Computed values

Task: estimate the r2SCAN result for tetragonal ordered YMg0.75Cd0.25 (space group P4/mmm).
Answer: unit cell volume (8 atoms) 218.6 Å³

Task: estimate the PET-OMAD-S (machine-learned potential) result for monoclinic lead tin mercury sulfide (Pb2Sn2HgS5) (space group Cm).
Answer: unit cell volume (20 atoms) 488.8 Å³

Task: estimate the r²SCAN+rVV10 result for Rb2Ag2PdTe3 (space group P21/m).
Answer: volume of the unit cell (16 atoms) 471.5 Å³

Task: estimate the PET-MAD-S 1.6 (machine-learned potential) result for 2H-gallium phosphide.
Answer: volume of the conventional unit cell 80.95 Å³ and number of formula units Z 2

Task: estimate the r2SCAN result for CoRhFeGa (space group Pmmm).
Answer: conventional cell volume 50.67 Å³ and number of formula units Z 1

Task: estimate the MACE-MPA-0 (machine-learned potential) result for tetragonal AuCsCl3 perovskite (space group I4/mmm).
Answer: volume of the unit cell (20 atoms) 662.1 Å³ and volume per atom 33.10 Å³

Task: estimate the CHGNet 0.3.0 (machine-learned potential) result for MgMn6Sn6 (space group P6/mmm).
Answer: unit cell volume 231.2 Å³, number of formula units Z 1 and volume per atom 17.79 Å³

Task: estimate the PBE+D4 result for wurtzite AlN (space group P63mc).
Answer: cell volume V 41.53 Å³ and number of atoms in the cell 4